Crystal & Space group & Theory & Remark & Result \\
\hline
Sc2TiO5 & Cmc21 & r2SCAN0 & - & volume of the unit cell (Z = 4) 393.6 Å³ \\
SnH & R-3m, No. 166 & HSE06+D3 & doubtful: it relaxed to a cell whose proportions differ from the given one's by over 8% & volume of the unit cell (hexagonal axes) 250.8 Å³; number of atoms in the cell 12; volume per atom 20.90 Å³ \\
rutile VO$_{2}$ & - & LDA & - & volume of the unit cell (Z = 2) 56.27 Å³ \\
Cr$_{2}$Se$_{3}$ & P-31c, No. 163 & r2SCAN & - & volume of the unit cell (20 atoms) 408.9 Å³ \\
Mg$_{2}$Sc$_{6}$O & Fm-3m, No. 225 & optB88-vdW & - & volume of the unit cell (36 atoms) 741.7 Å³; volume per atom 20.60 Å³ \\
Sr$_{4}$IrPt$_{3}$Si$_{4}$ & I-42m, No. 121 & PET-MAD-S 1.6 (machine-learned potential) & - & volume of the unit cell (24 atoms) 627.7 Å³; volume per atom 26.15 Å³ \\
antiperovskite Ca3TlN & - & r2SCAN & - & volume of the unit cell (5 atoms) 118.8 Å³ \\
HfZrSn$_{2}$S$_{8}$ & Pm, No. 6 & PBE+D3(BJ) & - & volume of the unit cell (12 atoms) 268.1 Å³ \\
Pb$_{7}$Si$_{3}$ & R3m, No. 160 & PBEsol & - & volume of the unit cell (hexagonal axes) 992.7 Å³; number of formula units Z 3 \\
alpha-GeTe & - & r2SCAN & - & volume of the unit cell (hexagonal axes, 6 atoms) 167.2 Å³ \\
KIn$_{2}$Sn$_{2}$Cl$_{7}$ & Imm2, No. 44 & r2SCAN+rVV10 & - & volume of the unit cell 778.6 Å³; number of atoms in the cell 24 \\
BaSrHf2O6 & Pm & HSE06 & - & volume of the unit cell 211.7 Å³; number of formula units Z 1 \\
MgCu$_{3}$O$_{4}$ & Cm, No. 8 & SevenNet-0 (machine-learned potential) & - & volume of the unit cell (Z = 2) 189.2 Å³ \\
Cd$_{2}$Mg$_{2}$S$_{3}$Te & Pmmm, No. 47 & SevenNet-l3i5 (machine-learned potential) & - & volume of the unit cell 173.7 Å³; number of formula units Z 1 \\
NiPd$_{3}$Al$_{4}$Pb$_{4}$ & P-43m, No. 215 & PBEsol & - & volume of the unit cell 242.0 Å³; number of formula units Z 1 \\
MgBeF$_{4}$ & Cmcm, No. 63 & r2SCAN+rVV10 & - & volume of the unit cell (24 atoms) 248.2 Å³; volume per atom 10.34 Å³ \\
CdZn$_{6}$S$_{7}$ & R3m, No. 160 & Stillinger-Weber (force field) & - & volume of the unit cell (hexagonal axes) 858.9 Å³; number of atoms in the cell 42 \\
In$_{3}$NO$_{3}$ & R-3m, No. 166 & PBE & - & volume of the unit cell (hexagonal axes) 593.4 Å³; number of atoms in the cell 42; volume per atom 14.13 Å³ \\
Zr$_{2}$Sn$_{3}$S$_{10}$ & P-3m1, No. 164 & vdW-DF3-opt1 & - & volume of the unit cell (Z = 1) 335.9 Å³ \\
Na$_{3}$PoF & Pm-3m, No. 221 & LDA & - & volume of the unit cell 101.9 Å³; number of atoms in the cell 5 \\
MgCdAs$_{4}$ & F222, No. 22 & r2SCAN-L & - & volume of the unit cell 597.7 Å³; number of formula units Z 4 \\
CdPtAgGa & F-43m & PBEsol & - & volume of the unit cell 263.1 Å³; number of atoms in the cell 16; volume per atom 16.44 Å³ \\
Ta$_{3}$CN$_{2}$ & Amm2, No. 38 & PET-OMAD-S (machine-learned potential) & - & volume of the unit cell 137.7 Å³; number of formula units Z 2 \\
CsNaCdO$_{2}$ & C2/m, No. 12 & r2SCAN & - & volume of the unit cell (20 atoms) 378.1 Å³; volume per atom 18.90 Å³ \\
NiPt & Pm-3m & MEAM (force field) & - & volume of the unit cell 25.58 Å³; number of atoms in the cell 2 \\
SnGeTe$_{2}$ & Pm, No. 6 & r2SCAN+rVV10 & - & volume of the unit cell (4 atoms) 120.5 Å³; volume per atom 30.12 Å³ \\
A15 V$_{3}$Sn & - & rev-vdW-DF2 & - & volume of the unit cell 119.8 Å³; number of formula units Z 2 \\
Li$_{2}$ZnMo$_{2}$N$_{4}$ & R-3m, No. 166 & r2SCAN & - & volume of the unit cell (hexagonal axes, Z = 3) 248.7 Å³ \\
Zn4SSe2Te & P-4m2 & HISS+SOC & - & volume of the unit cell 185.9 Å³; number of atoms in the cell 8 \\
CdSnSbP & Cc & r2SCAN+rVV10 & - & volume of the unit cell 470.6 Å³; number of formula units Z 4; volume per atom 29.41 Å³ \\
cubic Ag$_{2}$WO$_{4}$ & - & r2SCAN & - & volume of the unit cell 815.9 Å³; number of formula units Z 8 \\
KAgH$_{3}$ & I4/mmm, No. 139 & PBEsol & - & volume of the unit cell (Z = 4) 251.0 Å³ \\